DFT-r2SCAN gives La5Co12Al54 (space group #191) a shear modulus μ of 67 GPa and an E-modulus of 163 GPa. r²SCAN+rVV10 predicts that Rb4RhGeCl12 (space group P4/mmm) has a shear modulus μ of 9.9 GPa, an E-modulus of 25.2 GPa, a Poisson's coefficient ν of 0.28, a ρ of 3.32 g/cm³, a bulk modulus of elasticity of 18.7 GPa and a universal anisotropy index A^U of 0.82. DFT-r2SCAN predicts that Sc6AgZn5 (space group Cmmm) has a shear modulus μ of 46.8 GPa, an E-modulus of 118 GPa, a Poisson's coefficient ν of 0.26, a ρ of 5.20 g/cm³, a bulk modulus of elasticity of 83.2 GPa and a universal anisotropy index A^U of 1.2. DFT-r2SCAN gives ErNi2Al3 (space group P6/mmm) a shear modulus μ of 80.7 GPa, an E-modulus of 200 GPa, a Poisson's coefficient ν of 0.24, a ρ of 6.56 g/cm³, a bulk modulus of elasticity of 126 GPa and a universal anisotropy index A^U of 0.06. DFT-r2SCAN predicts that Fe2IrPt (space group #139) has a shear modulus μ of 110 GPa, an E-modulus of 285 GPa, a Poisson's coefficient ν of 0.30, a ρ of 15.2 g/cm³, a bulk modulus of elasticity of 234 GPa and a universal anisotropy index A^U of 0.87. DFT-r2SCAN predicts that Ra2Mg(BO3)2 (space group R-3m) has a shear modulus μ of 29.9 GPa, an E-modulus of 80.7 GPa, a Poisson's coefficient ν of 0.35, a ρ of 6.78 g/cm³, a bulk modulus of elasticity of 78.8 GPa and a universal anisotropy index A^U of 4.1. DFT-r2SCAN gives FeCo2SnN (space group #123) a shear modulus μ of 87.7 GPa, an E-modulus of 227 GPa, a Poisson's coefficient ν of 0.30, a ρ of 8.88 g/cm³, a bulk modulus of elasticity of 185 GPa and a universal anisotropy index A^U of 0.22. DFT-r2SCAN gives BaV2P2 (space group I4/mmm) a shear modulus μ of 43.8 GPa, an E-modulus of 110 GPa, a Poisson's coefficient ν of 0.25, a ρ of 4.95 g/cm³, a bulk modulus of elasticity of 73.0 GPa and a universal anisotropy index A^U of 0.42.